Q: What does r2SCAN+rVV10 give for Sr2IrAl (R3m)?
A: The mean Bader basin volume (Sr) is 36.0 Å³, the mean Bader basin volume (Ir) is 45.4 Å³ and the mean Bader basin volume (Al) is 13.1 Å³.